## Sr₆CrN₅ (space group P6₃/mcm, #193)
r2SCAN results
number of electrons in occupied 3d states per Cr atom: 4.6
centroid of the occupied Cr 3d PDOS (E_VBM = 0): -2.83 eV
number of electrons in occupied 2p states per N atom: 4.6
centroid of the occupied N 2p PDOS (E_VBM = 0): -2.56 eV

## Co₂VGe (211) surface (space group Fm3̄m, #225)
r2SCAN results
surface energy: 2.21 J m⁻²

## CaRhGaGe₂ (space group I4̄m2, #119)
r2SCAN results
abs. cross section per particle volume (small sphere in water, 400–700 nm): 15 μm²/μm³
abs. cross section per particle volume (small sphere in water, 700–1350 nm): 5.7 μm²/μm³

## RbDyO₂ (101̄4) [R3̄m]/ZnTe (110) [F4̄3m]
r²SCAN+rVV10 with HSE06 band edges results
remark: 4f levels left out
Ev(RbDyO₂) - Ev(ZnTe): -1.14 eV
Ec(RbDyO₂) - Ec(ZnTe): 1.87 eV

## Sm2Fe12P7 (space group P-6)
r2SCAN results
N_5d(EF) of Sm in states/(eV·Sm atom): 0.33
N_3d(EF) of Fe in states/(eV·Fe atom): 0.71
N_3p(EF) of P in states/(eV·P atom): 0.13

## TlFe₂SnCl₈ (space group P1, #1)
r²SCAN+U+rVV10 shifted to the HSE06 gap results
calculated absorption onset relative to the band gap: 0.79 eV
optical absorption edge at 10 μm⁻¹ (direct transitions only): 3.82 eV
absorption coefficient at 589 nm from direct transitions: 0.00 per μm
limiting efficiency of a 0.5-micrometre-thick solar cell based on the direct absorption spectrum: 5.3 %

## ordered MgTe₀.₅S₀.₅ (space group I4̄2d, #122)
r²SCAN+rVV10 results
electron mass m* in the basal (ab) plane: 0.26 m_e
conduction-band effective mass along c: 0.26 m_e

## CsGaCdCl₆ (space group P312, #149)
HSE06+BSE results
Eb^exc of the direct-exciton ground state: 1.521 eV
lowest bright exciton energy: 3.982 eV
n at 589 nm including e–h interaction: 1.834

## Mn₂OsC₆As₆ (space group P3̄1m, #162)
PBEsol results
formation energy from the elements: 1.35 eV per atom

## Sc₂Ni₉Ga (space group P4/mmm, #123), -1.2% biaxial strain in the (001) plane
PBEsol results
out-of-plane strain ε⊥ for the (001) orientation: 1.498 %

## AgBiAuTe₃ (space group P2₁/m, #11)
r²SCAN+rVV10 results
mean Bader effective charge QB of Ag: 0.19 e
mean Bader effective charge QB of Bi: 0.72 e
mean Bader effective charge QB of Au: -0.24 e
mean Bader effective charge QB of Te: -0.22 e

## Ba₂MgAs₂ (space group Ibam, #72)
r²SCAN+rVV10 and r²SCAN results
Fröhlich coupling constant α for electrons: 1.18
conduction-band polaron binding energy: 25 meV
electron-polaron mass m_pol: 0.46 m_e
Fröhlich electron-phonon coupling parameter for holes: 1.21
Eb (hole polaron): 25 meV
polaron mass for holes: 0.50 m_e

## chalcopyrite AgInTe₂, -2.4% biaxial strain in the (100) plane
r2SCAN results
lowest zone-center optical phonon frequency (negative if imaginary): 25.80 cm^-1

## Au₂ZnIn (space group P2₁/m, #11)
r2SCAN results
mass per unit volume: 12.7 g/cc

## CuScSnSe₂S (space group Cmcm, #63)
r2SCAN results
me*: 0.71 m_e

## Mg2Cd2SSe3 (space group P3m1), -1% biaxial strain in the (11-20) plane
HSE06 results
calculated minimum direct energy gap: 2.290 eV

## Al₂S₃ (space group I4₁/amd, #141), Mg_Al center, site 8e at 0 0.25 0.2
r²SCAN with HSE06 band edges results
remark: further charges may be stable
luminescence band width at 300 K for capture of an electron by the defect with charge 0: 0.50 eV

## LaSbS2Br2 (space group P21/c), Br vacancy, site 4e at 0.42 0.12 0.37
r²SCAN+rVV10 with HSE06 band edges results
remark: further charges may be stable
300 K emission peak width (FWHM) for capture of a VBM hole by the 0 charge state: 0.52 eV

## CaNi12 (space group I4/mmm)
r2SCAN results
calculated Eg: 0.00 eV

## ZrIr₂Zn (space group P4/mmm, #123)
r2SCAN results
formation energy from the elements: -0.73 eV per atom

## ordered ScBr₁.₅Cl₀.₅ (space group C2/m, #12)
r²SCAN+rVV10 results
number of electrons in occupied 3d states per Sc atom: 1.7
centroid of the occupied Sc 3d PDOS (E_VBM = 0): -2.82 eV
number of electrons in occupied 4p states per Br atom: 5.4
centroid of the occupied Br 4p PDOS (E_VBM = 0): -5.00 eV
number of electrons in occupied 3p states per Cl atom: 5.5
centroid of the occupied Cl 3p PDOS (E_VBM = 0): -5.68 eV

## Zr₃CoIr₂Ga₂Al (space group Amm2, #38)
r2SCAN results
number of electrons in occupied 4d states per Zr atom: 3.0
normalized first moment of the occupied Zr 4d projected density of states about EF: -2.68 eV
number of electrons in occupied 3d states per Co atom: 7.9
normalized first moment of the occupied Co 3d projected density of states about EF: -1.82 eV
number of electrons in occupied 5d states per Ir atom: 7.9
normalized first moment of the occupied Ir 5d projected density of states about EF: -3.22 eV

## x-Ca₂SiO₄
r2SCAN results
avg. Bader vol. (Ca): 12.4 Å3
avg. Bader vol. (Si): 2.8 Å3
avg. Bader vol. (O): 17.7 Å3

## Mg₁₄CoVO₁₆ (space group Pmmm, #47), at 300 K
r²SCAN+U results
lattice thermal conductivity: 33 W/(m K)
lattice thermal conductivity κ_pure of isotopically pure material: 34 W/(m K)
lattice thermal conductivity κL for 100 nm grains: 14 W/(m K)
phonon thermal diffusivity Dph: 10 mm²/s
constant-volume volumetric heat capacity ρc_v: 3.30 MJ/(m³ K)
heat-capacity-weighted anharmonic linewidth-to-frequency ratio in percent: 0.75